Computed values

At the r2SCAN+rVV10 level, orthorhombic Ge₃Te₂Se [Cmc2₁, orthorhombic] shows a unit cell volume (Z = 4) of 670.3 Å³ and a volume per atom of 27.93 Å³.